C12H4Cl4S4 (P21/c, no. 14) by rVV10 (remark: doubtful) -> directionally averaged hole effective mass (harmonic mean) 5.428 m0
Bi4O7 (P-1, no. 2), Cl atom occupying an O lattice site, Wyckoff position 2i (0.1, 0.68, 0.54), chemical potentials set by the decomposition products by r2SCAN with HSE06 band edges (remark: further charges may be stable) -> formation energy at the VBM for charge state +1 0.71 eV, formation energy at the VBM for charge state -1 3.01 eV
Ni4Ir2Pt3 (C2/m, no. 12) by DFT-r2SCAN -> average Bader charge of Ni 0.35 e, average Bader charge of Ir -0.13 e, average Bader charge of Pt -0.39 e
Sc6BiSb2S3 (C2/m, no. 12) by LDA (VWN) (remark: doubtful: it includes the strain energy of another functional's geometry) -> mixing energy relative to Sc2BiS and Sc2SbS in the R-3m structure 1.830 meV atom⁻¹
Hf5Se9Te (P3m1), +2% biaxial strain in the (0001) plane by vdW-DF-cx -> DOS near EF (about ±0.4 eV) 0.178 states/eV per atom
La3AlO6 (Cmc21, no. 36), Mg atom occupying an Al lattice site by r2SCAN with HSE06 band edges -> (+1/0) thermodynamic transition level above the valence band edge 0.05 eV, (+1/0) thermodynamic transition level below the conduction band edge 5.75 eV, (0/−1) thermodynamic transition level above the valence band edge 0.97 eV, (0/−1) thermodynamic transition level below the conduction band edge 4.83 eV
Ru(10-10) [P63/mmc] grown on BaZnO2(10-10) [P3121] by r2SCAN+rVV10 -> shortest nearest-neighbor distance across the interface 1.93 Å, interface dipole 1.07 eV
barium digermanate (BaGe2O5) (Cmce, no. 64), N atom occupying an O lattice site, 8f (0, 0.17, 0.4) by r2SCAN with HSE06 band edges -> (+3/+2) thermodynamic transition level above the valence band edge 0.08 eV, (+3/+2) thermodynamic transition level below the conduction band edge 3.83 eV, (0/−1) thermodynamic transition level above the valence band edge 1.74 eV, (0/−1) thermodynamic transition level below the conduction band edge 2.17 eV
InGaZnO4 glass, B atom occupying a Ga site by DFT-HSE06 (remark: this method missed its lab check; a learned potential made the glass; only 3 of 6 sites gave a value) -> standard deviation over sites of the vertical charge transition level above the VBM, charge +1 to 0 0.20 eV
NaBi5Nb4O18 (Cm, no. 8) by DFT-r2SCAN -> shear modulus of elasticity 53 GPa, elastic modulus 126 GPa
YPd3(110) [Pm-3m] grown on LaLuO3(100) [Pnma] by r2SCAN+rVV10 -> shortest nearest-neighbor distance across the interface 2.16 Å
BaPd6In4 (P-6m2, no. 187) by DFT-r2SCAN -> bulk modulus B 101 GPa
La2AuO4 (Cmce, no. 64) by DFT-r2SCAN -> interband part of Im ε(ω) at a photon energy of 3 eV 1.9, interband part of Im ε(ω) at a photon energy of 5 eV 2.3
Sr4IrBi (C2/c, no. 15) by DFT-r2SCAN -> ρλ along the worst axis 90.1 ×10⁻¹⁶ Ω m²
rubidium orthovanadate (Rb3VO4) (P-43m, no. 215) by vdW-DF (remark: doubtful) -> directionally averaged hole effective mass (harmonic mean) 2.710 m0
tungstia (WO3) (P21/c, no. 14) by DFT-r2SCAN -> second-order elastic constant C44 52.5 GPa, second-order elastic constant C55 58.0 GPa, second-order elastic constant C66 48.9 GPa, second-order elastic constant C15 -28.3 GPa, second-order elastic constant C25 -25.1 GPa, second-order elastic constant C35 -13.6 GPa
Zr6NiSb2 (P-62m), (10-10) surface, no spin by DFT-r2SCAN -> surface energy σ 1.64 J m⁻²
Ta2Rh9Cu (P4/mmm) by DFT-r2SCAN -> interband part of Im ε(ω) at a photon energy of 0.5 eV 84, interband part of Im ε(ω) at a photon energy of 0.75 eV 72, interband part of Im ε(ω) at a photon energy of 1 eV 66, interband part of Im ε(ω) at a photon energy of 1.25 eV 53, interband part of Im ε(ω) at a photon energy of 1.5 eV 44, interband part of Im ε(ω) at a photon energy of 2 eV 33
C6H5N3 (P21/m, no. 11) by r2SCAN+rVV10 -> second-order elastic constant C44 9.0 GPa, second-order elastic constant C55 4.4 GPa, second-order elastic constant C66 5.7 GPa, second-order elastic constant C15 0.5 GPa, second-order elastic constant C25 -5.2 GPa, second-order elastic constant C35 -6.1 GPa
B-divanadium pentoxide (C2/c, no. 15), electron transport by HSE06 + SOC -> thermoelectric power at room temperature and a carrier density of 1e+18 cm⁻³ -639 μV K⁻¹, thermoelectric power at room temperature and a carrier density of 1e+19 cm⁻³ -441 μV K⁻¹, thermoelectric power at room temperature and a carrier density of 1e+20 cm⁻³ -246 μV K⁻¹, thermoelectric power at room temperature and a carrier density of 1e+21 cm⁻³ -72 μV K⁻¹
Ba2MgB6O12 (R-3), (10-11) surface, ending in O over O and 2 B by DFT-r2SCAN -> offset of occupied surface levels above the VB edge 0.22 eV, empty surface state depth below EC 0.26 eV, isotropic surface stress f (tensile positive) -1.1 N/m
chalcopyrite-type CuPN2, biaxially strained by -1.6% in the (110) plane by DFT (LDA) -> volume 9.1 Å³/atom
Ba2Pd3AuIn4 (P-4m2) by DFT-r2SCAN -> In 5s PDOS per atom integrated over occupied states 1.4, indium 5s band centre (filled states only, Fermi level at zero) -5.46 eV, In 5p PDOS per atom integrated over occupied states 2.2, indium 5p band centre (filled states only, Fermi level at zero) -2.45 eV
Cd3HgZn2Te6 (Cm, no. 8), biaxially strained by +3% in the (100) plane by Stillinger-Weber (force field) -> volume 32.8 Å³/atom
Rb2NbI5Br (I4mm, no. 107) by r2SCAN+rVV10 -> hull distance 4 meV atom⁻¹, atomisation energy per atom 3.08 eV atom⁻¹, density 4.57 g cm⁻³, ΔHf (incl. SOC) -1.159 eV atom⁻¹
Ta2Si/β-Ga2O3(010) interface by DFT-r2SCAN -> interfacial energy 1.66 J m⁻²
AgCd2GaS4 (I-42m, no. 121), S monovacancy by DFT-HSE06 -> (+2/0) thermodynamic transition level above the valence band edge 1.15 eV, (+2/0) thermodynamic transition level below the conduction band edge 0.95 eV
BaRhSbO6 (P312, no. 149) by r2SCAN and HSE06 -> static dielectric constant κ 12.6
B20 PtAl, at T = 600 K by DFT-r2SCAN -> cubic force at classical thermal amplitudes (% of harmonic) 24, four-phonon share of heat-carrying phonon scattering in per cent 20, percentage contribution of tunneling to thermal conductivity 5
SiGeS2Se2 (Imma) by SCAN -> electron band mass 0.32 m0
FeSnF6 (P-1, no. 2), at T = 300 K by r2SCAN+U -> cubic force at classical thermal amplitudes (% of harmonic) 20, four-phonon share of heat-carrying phonon scattering in per cent 15, percentage contribution of tunneling to thermal conductivity 11
VB/β-Ga2O3(100) interface by r2SCAN with HSE06 band edges (remark: this method failed its lab check) -> Schottky barrier to the conduction band 0.12 eV, Schottky barrier to the valence band 4.06 eV